Calculated properties

| Formula | Symmetry | Case | Theory | Remark | Result |
|---|---|---|---|---|---|
| TiSn3Sb5 | #28 | - | r2SCAN+rVV10 | - | V/N 27 Å3/atom |
| (101)-oriented ZnAu2SiS4 surface | #112 | - | r2SCAN+rVV10 | - | surface energy 0.3 J/m² |
| MgAu3In2 | P-3m1 | on the lattice of MgRh3In2 | DFT-HSE06 | - | theoretical bandgap 0.0 eV |
| Y2Co2Cu | #71 | - | DFT-HSE06 | doubtful: the cell isn't fully relaxed | theoretical bandgap 0.0 eV |
| non-crystalline Si2N2O | - | thallium replacing silicon, mean over sites | DFT-HSE06 | this method failed its lab check in oxides; a learned potential made the glass | trap level Et − Ev (0/-1) 0.82 eV; trap depth Ec − Et (0/-1) 3.86 eV; trap level Et − Ev (-1/-2) 3.53 eV; trap depth Ec − Et (-1/-2) 1.16 eV |
| Nb2WZn | P4/mmm | - | WC | - | theoretical bandgap 0.0 eV |
| (210)-oriented rock-salt LaN surface | - | terminated by LaN over LaN, from the bulk band edges | DFT-r2SCAN | - | valence band maximum below the vacuum level 2.6 eV |
| FrMnBr3 | #194 | - | DD-PBE0 | not the ground state | largest local spin magnetic moment μ_spin 4.675 μB |
| amorphous Hf62Si38 oxynitride with 11% N | - | - | r2SCAN+rVV10 | a learned potential made the glass | constant-volume specific heat (harmonic approximation, 500 K) 0.406 kJ/(kg K); constant-volume specific heat (harmonic approximation, 600 K) 0.424 kJ/(kg K) |
| La2TiPd4Sb3 | #115 | - | DFT-r2SCAN | - | average partial charge on lanthanum by Bader partitioning 1.56 e; average partial charge on titanium by Bader partitioning 1.24 e; average partial charge on palladium by Bader partitioning -0.91 e; average partial charge on antimony by Bader partitioning -0.24 e |
| Sc2Hf3Ge4 | Pnma | - | DFT-r2SCAN | - | modulus of rigidity (G) 63 GPa; modulus of elasticity 159 GPa |
| ordered Mg0.75Cd0.25Te | #215 | at 2 GPa | DFT-r2SCAN | - | lowest optical phonon frequency at Γ (imaginary shown as negative) 39.15 cm-1; orientation-averaged phonon thermal conductivity at room temperature 5.763 W/(m K); orientation-averaged phonon thermal conductivity at room temperature for isotopically pure material 5.896 W/(m K) |
| CaPb2TeO6 | #14 | - | r2SCAN + SOC | - | SOC-corrected r2SCAN band gap 3.25 eV |
| Zn3V2O8 | #64 | at 300 K | DFT-r2SCAN | - | κL,a 3.1 W/(m K); κL,b 3.0 W/(m K); κL along c 3.8 W/(m K) |
| AgNi2AlTe4 | #121 | on the lattice of AgZn2AlTe4 | DFT-r2SCAN | - | bulk modulus 33 GPa |
| YZr2Co3 | P4/mmm | - | DFT-r2SCAN | - | lightness (L*) 75; a* 0.00; b* (CIELAB color) -3; C* 3 |
| Fe2Ir6Zn | #136 | - | DFT-r2SCAN | - | principal EFG component Vzz at the Fe site -1.97 ×10²¹ V/m²; EFG asymmetry parameter η at the Fe site 0.78; principal EFG component Vzz at the Zn site -2.07 ×10²¹ V/m²; EFG asymmetry parameter η at the Zn site 0.04; abs(CQ) for Zn 6.11 MHz; max. NQR freq. (Zn) 1.83 MHz |
| Au3In | #123 | - | DFT-r2SCAN | - | electronic DOS in a window of about ±0.2 eV centered on the Fermi energy 0.350 states/eV per atom; average electron speed at the Fermi level 10.54 10⁵ m/s; unscreened plasma energy averaged over polarisation directions 8.227 eV; basal-plane Drude plasma energy ħω_p 8.411 eV; c-axis Drude plasma frequency 7.847 eV; direction-averaged ρλ 8.961 10⁻¹⁶ Ω m² |
| Ta4Re | R-3m | - | DFT-r2SCAN | without LO-TO splitting | top zone-centre optical mode 193 cm-1 |
| (101)-oriented Ba4In2Te2S5 surface | #127 | terminated by half a plane of S over S and BaInS | r2SCAN+rVV10 | - | surface energy 0.7 J/m² |
| NiIrSi | #216 | - | DFT-PBEsol | - | ρph(300 K) along the most conductive axis 4.50 μΩ cm; resistivity anisotropy ρ_max/ρ_min 1.00; phonon contribution to the electrical resistivity at 77 K (Ziman formula) 0.74 μΩ cm; phonon-limited TCR at room temperature 0.370 % per K; Drude scattering time τ at room temperature 23.8 fs; plasma frequency (PBEsol) 6.75 eV |
| C3H9NOSi | #14 | - | r2SCAN+rVV10 | - | convex hull distance ΔE_hull 436 meV atom⁻¹; cohesive energy 3.95 eV atom⁻¹; density 1.23 g cm⁻³ |
| Na6CuIn7Se14 | #146 | - | DFT-r2SCAN | - | bulk modulus 35 GPa |
| ScHf2N3 | #164 | spin-orbit: if heavy | the bands' velocities (r2SCAN, with PBEsol's spin-orbit correction) | - | Drude plasma energy at the r2SCAN level, with any correction for the spin-orbit interaction 7.07 eV |